DFT results

Q: What does DFT-r2SCAN give for Mn$_3$FeGe$_2$ (space group #72)?
A: The elastic constant (C44) is 34.1 GPa, the elastic constant (C55) is 4.4 GPa and the elastic constant (C66) is 29.5 GPa.

Q: What does DFT-r2SCAN give for HoRuSi (space group #62)?
A: The elastic constant (C44) is 70.1 GPa, the elastic constant (C55) is 46.6 GPa and the elastic constant (C66) is 85.4 GPa.

Q: What does DFT-r2SCAN give for CsHIF$_7$ (space group #2)?
A: The elastic constant (C44) is 4.0 GPa, the elastic constant (C55) is 6.7 GPa, the elastic constant (C66) is 7.9 GPa, the elastic constant (C14) is -1.2 GPa, the elastic constant (C15) is 3.1 GPa and the elastic constant (C16) is -0.1 GPa.

Q: What does DFT-r2SCAN give for Na$_2$CuAs (space group #63)?
A: The elastic constant (C44) is 39.3 GPa, the elastic constant (C55) is 15.9 GPa and the elastic constant (C66) is 9.9 GPa.

Task: estimate the DFT-r2SCAN result for Pr$_7$Pt$_3$ (space group #186).
Answer: elastic constant (C11) 81.6 GPa, elastic constant (C12) 50.6 GPa, elastic constant (C13) 38.5 GPa, elastic constant (C33) 69.8 GPa and elastic constant (C44) 16.0 GPa

Q: What does r2SCAN+U give for K$_3$Cr(OH)$_6$ (space group #167)?
A: The elastic constant (C11) is 61.1 GPa, the elastic constant (C12) is 27.1 GPa, the elastic constant (C13) is 16.1 GPa, the elastic constant (C33) is 51.3 GPa, the elastic constant (C44) is 14.3 GPa and the elastic constant (C14) is -3.4 GPa.

Task: estimate the r2SCAN+rVV10 result for Sr3InP3 (space group Pnma).
Answer: elastic constant (C44) 35.2 GPa, elastic constant (C55) 30.5 GPa and elastic constant (C66) 28.7 GPa

Task: estimate the r2SCAN+rVV10 result for Sr$_2$GeAs$_2$ (space group #14).
Answer: elastic constant (C44) 25.9 GPa, elastic constant (C55) 26.3 GPa, elastic constant (C66) 32.4 GPa, elastic constant (C15) 4.6 GPa, elastic constant (C25) -9.7 GPa and elastic constant (C35) 9.6 GPa